According to HSE, KCa2InBr6 (R3) has a unit cell volume (hexagonal axes) of 1072 Å³, a number of atoms in the cell of 30 and a volume per atom of 35.72 Å³.
At the r²SCAN+rVV10 level, CaB2C4 (Amm2) shows a unit cell volume of 157.6 Å³ and a number of formula units Z of 2.
At the r²SCAN level, La8Al2Ge (C2/m) shows a unit cell volume (Z = 2) of 687.6 Å³.
According to r²SCAN+U, K3Li2Ti2F11 (Immm) has a unit cell volume of 511.9 Å³ and a number of formula units Z of 2.
According to r²SCAN, Cs2VSbO6 (Pnma) has a unit cell volume of 760.0 Å³ and a number of formula units Z of 4.
At the r²SCAN level, La4PtSn (P21/m) shows a unit cell volume of 400.2 Å³ and a number of atoms in the cell of 12.
According to PBE+D3(BJ), 1T-titanium(IV) selenide has a unit cell volume of 61.38 Å³ and a number of formula units Z of 1.
According to GGA-PBE, Eu(OH)Cl (P63mc) has a unit cell volume of 297.0 Å³ and a number of formula units Z of 4.
According to r²SCAN, LaZn3Ga3 (P21/m) has a unit cell volume (14 atoms) of 261.9 Å³.
According to HISS, AgCu2AsSe4 (I-42m) has a unit cell volume of 364.5 Å³, a number of atoms in the cell of 16 and a volume per atom of 22.78 Å³.
According to mBEEF, In4AsSb3 (P3m1) has a unit cell volume of 267.6 Å³ and a number of formula units Z of 1.
According to SevenNet-0+D3(BJ) (machine-learned potential), ScHfSbO6 (P312) has a unit cell volume of 109.1 Å³ and a number of atoms in the cell of 9.